First-principles data

FeCo(110) (Pm3̄m) on top of Hf(0001) (P6₃/mmc)
functional: r2SCAN+rVV10
work of separation: 4.66 J/m²
shortest distance across: 2.46 Å
contact potential: 0.468 eV

Sc(0001) on CaF2(111) (fluorite structure)
functional: r2SCAN+rVV10
remark: this method failed a lab check: a work of adhesion's change between two substrates
work of separation: 0.77 J/m²
work of adhesion (at most twice the metal's surface energy): 0.77 J/m²
contact angle: 119 degrees

Ac(111) (Fm3̄m) on top of RbLuSe₂(0001) (R3̄m)
functional: r2SCAN+rVV10
remark: this method failed a lab check: work of separation
work of separation: 0.176 J/m²

Sn(100) on Ta-ended TaN(10−12) (tungsten carbide structure)
functional: r2SCAN+rVV10
work of separation: 2.86 J/m²
contact angle: 0 degrees
spacing: 2.02 Å

Fm-3m VN(100) on P-3m1 PdTe2(0001)
functional: r2SCAN+rVV10
work of separation: 0.86 J/m²
shortest distance across: 2.84 Å
contact potential: -1.20 eV

SrO₂(001) (I4/mmm) on top of CsCuO(100) (Cmcm)
functional: r2SCAN+rVV10
work of separation: 0.58 J/m²
shortest distance across: 2.76 Å
interface dipole: 1.08 eV

Im-3m W(110) on I4/mmm ZrH2(101)
functional: r2SCAN+rVV10
work of separation: 3.58 J/m²
shortest distance across: 1.93 Å
contact potential: 1.33 eV

Zr(0001) (P6₃/mmc) on top of MoN(112̄0) (P6₃mc)
functional: r2SCAN+rVV10
work of separation: 4.60 J/m²
shortest distance across: 2.09 Å
contact potential: 0.224 eV

NiAl(110) on ZrO2(210) (polar orthorhombic hafnia structure)
functional: r2SCAN+rVV10
remark: this method failed a lab check: a work of adhesion's change between two substrates
work of separation: 1.15 J/m²
work of adhesion (at most twice the metal's surface energy): 1.15 J/m²
contact angle: 115 degrees

I41/amd YSi2(001) on Cmcm TiSi2(010)
functional: r2SCAN+rVV10
work of separation: 2.52 J/m²
shortest distance across: 2.43 Å
contact potential: 0.782 eV

I4/mmm Ba2ZrS4(001) on Pnma SrCaSn(100)
functional: r2SCAN+rVV10
work of separation: 0.914 J/m²
shortest distance across: 2.71 Å
interface dipole: 0.456 eV

Pa-3 RuSe2(100) on I-42d AgGaS2(101)
functional: r2SCAN+rVV10
work of separation: 0.61 J/m²
shortest distance across: 2.42 Å
interface dipole: -0.69 eV